When the dilute limit of Cu doping in TaHfC$_{2}$ (#141) is calculated with DFT-r2SCAN, the Cu solution enthalpy is 2.93 eV, the solution energy of Cu at the solubility limit is 2.93 eV, the volume change per Cu solute atom is 8.7 Å3 and the enthalpy of solution at saturation relative to that from the pure element is 0.00 eV. When a dilute Cu solute in ScTiN2 (R-3m) is calculated with DFT-r2SCAN, the Cu solution enthalpy is 1.76 eV, the solution energy of Cu at the solubility limit is 1.76 eV, the volume change per Cu solute atom is -1.7 Å3 and the enthalpy of solution at saturation relative to that from the pure element is 0.00 eV.